Computed values

Crystal	Space group	Functional	Result
GaZn2Sc3	P-3m1	AM05	volume of the conventional unit cell (Z = 1) 108.7 Å³; volume per atom 18.11 Å³
La2CaO4	Fd-3m	DFT-r2SCAN	volume of the conventional unit cell 1043 Å³; number of atoms in the cell 56; volume per atom 18.63 Å³
Nb3Cr4Fe3O20	Cmmm	r2SCAN+U	volume of the conventional unit cell 632.4 Å³; number of formula units Z 2
Ti5VC6	C2/m	MACE-MPA-0 (machine-learned potential)	volume of the conventional unit cell (24 atoms) 238.0 Å³